Fm-3m Fe3Si(111) on R-3m NaYS2(0001), fit 2; r2SCAN+rVV10 (remark: this method failed a lab check: work of separation); work of separation W_sep: 1.19 J/m^2
NpPaNa2Te4 (space group P2/m); r2SCAN+rVV10; theoretical E_g: 0.00 eV
CuPdMgSr (space group R3m); DFT-r2SCAN; reflectance at 450 nm: 50 %; reflectance at 550 nm: 59 %; reflectance at 633 nm: 66 %; reflectance at 650 nm: 66 %
Cu4PdY5 (space group P4/mmm); DFT-r2SCAN; electric field gradient V_zz at Pd: -1.63 ×10²¹ V/m²; quadrupole asymmetry parameter for palladium: 0.00; magnitude of e²qQ/h at the Pd site: 26.0 MHz; position of the highest-frequency peak in the palladium NQR spectrum: 7.80 MHz
MnCrV2 (space group F-43m); DFT-r2SCAN; Curie temperature (Tc): 1680 K; mean-field transition temperature T_MF: 2520 K; asymptotic Curie temperature: -4960 K; magnon energy bandwidth: 679 meV
monoclinic Ni3Sn4(100)/SiO2(101) [P4_12_12] stack; r2SCAN+rVV10; minimum interfacial distance: 1.95 angstrom
V2O2CN2 (space group P-3m1); DFT-r2SCAN; u_rms,∥c(V, 298 K): 0.060 angstrom; root-mean-square displacement of vanadium perpendicular to the c axis at 298 K: 0.065 angstrom; u_rms,∥c(C, 298 K): 0.064 angstrom; root-mean-square displacement of carbon perpendicular to the c axis at 298 K: 0.084 angstrom; u_rms,∥c(O, 298 K): 0.067 angstrom; root-mean-square displacement of oxygen perpendicular to the c axis at 298 K: 0.071 angstrom
Cu3Ca3Si (space group C2/m); DFT-r2SCAN; spectral width of the indefinite-permittivity range: 0.00 eV; mean imaginary dielectric constant ε₂ due to interband transitions at wavelengths of 800 to 2500 nm: 32
a-YO (atomic ratio Y:O = 40:60), C_i, mean over sites; DFT-r2SCAN (remark: the same calculation in HSE06 failed its lab check; a learned potential made the glass); (4+/3+) defect level above the top of the valence band: 2.52 eV; (3+/2+) defect level above the top of the valence band: 1.06 eV; (2+/+) defect level above the top of the valence band: 2.85 eV; (+/0) defect level above the top of the valence band: 2.90 eV; (0/-) defect level above the top of the valence band: 2.54 eV; (-/2-) defect level above the top of the valence band: 2.88 eV
Cr(110)–Si-terminated La2SiO5(010) interface; r2SCAN+rVV10 with HSE06 band edges (remark: the interface didn't stay intact); E_c − E_F at the interface: 2.19 eV
Cu2ZnSi0.083Ge0.917Te4 (space group I-42m), random solid solution; DFT-HSE06; theoretical E_g: 0.39 eV
Ga5Zn3Ca2 (space group Ibam); DFT-r2SCAN; volume-normalised absorption cross-section of a small spherical particle in water over 400–700 nm: 12 μm²/μm³; volume-normalised absorption cross-section of a small spherical particle in water over 700–1350 nm: 5.8 μm²/μm³
Ni2FeTe4 (space group C2/m), +3% biaxial strain in the (001) plane, other dimensions held; CHGNet 0.3.0 (machine-learned potential); ΔE vs. the undeformed cell: 13.94 meV per atom; average in-plane stress (σ_xx + σ_yy)/2 (tensile > 0): 3.155 GPa
TlBa2TaO6 (space group I4/m); DFT-r2SCAN; 6s orbital population per Tl atom (occupied states): 0.7; centroid of the occupied Tl 6s PDOS (E_VBM = 0): -5.80 eV; 6p orbital population per Tl atom (occupied states): 0.8; centroid of the occupied Tl 6p PDOS (E_VBM = 0): -3.22 eV; 5p orbital population per Ba atom (occupied states): 5.9; centroid of the occupied Ba 5p PDOS (E_VBM = 0): -10.56 eV
Fm-3m BaF2(110) on I41/a HfGeO4(112); r2SCAN+rVV10; work of separation W_sep: 0.865 J/m^2; minimum interfacial distance: 1.83 angstrom; interface dipole: -2.45 eV
β-Ga2O3/β-Al0.5In0.5GaO3 on β-Ga2O3(010); a dielectric-dependent hybrid with spin–orbit coupling; barrier height for electrons going from the first layer to the second layer: -0.108 eV; theoretical energy gap of the first layer: 5.04 eV; theoretical energy gap of the second layer: 4.69 eV
KBi(C2O4)2·5H2O (space group Fdd2); r2SCAN+rVV10; magnitude of e²qQ/h at the Bi site: 88.5 MHz; position of the highest-frequency peak in the bismuth NQR spectrum: 14.5 MHz
Rh4NbLa2As3 (space group P-4m2); DFT-r2SCAN; plasma frequency ω_p: 1.64 eV; rms band velocity at the Fermi level: 2.56 ×10⁵ m/s; bulk resistivity × electron mean free path: 50.4 ×10⁻¹⁶ Ω m²; minimum plasma frequency: 1.49 eV; largest principal plasma frequency: 1.71 eV; product of bulk resistivity and mean free path (ρ_0λ) along the optimal axis: 44.1 ×10⁻¹⁶ Ω m²
Cr3Al2CuSe8 (space group R3m); DFT-HSE06; theoretical smallest direct gap: 1.62 eV
NiAl (space group P-3m1), In substituting for Al (next to 9 Al and 3 Ni), 1 in 27; TM (remark: doubtful); spin polarization near the Fermi level: -33.47 %; maximum spin magnetic moment on a single atom: 0.620 Bohr magnetons
calcium plumbate (space group Pbam), at 600 K; DFT-r2SCAN; upper cut-off frequency enclosing 50% of the integrated spectral thermal conductivity κ(ω) for 100 nm grains: 91 cm⁻¹; upper cut-off frequency enclosing 90% of the integrated spectral thermal conductivity κ(ω) for 100 nm grains: 291 cm⁻¹
Ti3B3N (space group Cmcm); DFT-r2SCAN; electric field gradient V_zz at N: -2.45 ×10²¹ V/m²; quadrupole asymmetry parameter for nitrogen: 0.25; magnitude of e²qQ/h at the N site: 1.21 MHz; position of the highest-frequency peak in the nitrogen NQR spectrum: 0.986 MHz
amorphous Ba0.8La0.2O1.1/GaN; r2SCAN with hybrid band edges (remark: a learned potential made the glass; this method failed a lab check: barrier for electrons); electron injection barrier: 1.223 eV
Fm-3m CsF(100) on Fm-3m PbS(100), fit 2; r2SCAN+rVV10; work of separation W_sep: 0.295 J/m^2; minimum interfacial distance: 2.38 angstrom; interface dipole: -0.954 eV